Calculated properties

DFT (PBEsol) gives rhombohedral intermetallic Mg5Au [R32] a cell volume V (hexagonal axes) of 355.9 Å³ and a number of atoms in the cell of 18.
r2SCAN+rVV10 predicts that orthorhombic ZrNAt [Pmmn] has a cell volume V (Z = 2) of 151.6 Å³.
DFT-LDA gives hexagonal InAl3S4 (indium aluminum sulfide) [P6_3mc] a cell volume V of 346.8 Å³, a number of formula units Z of 2 and a volume per atom of 21.67 Å³.
r2SCAN meta-GGA gives orthorhombic Ir2Si (iridium silicide) [Pnma] a cell volume V (Z = 4) of 161.4 Å³.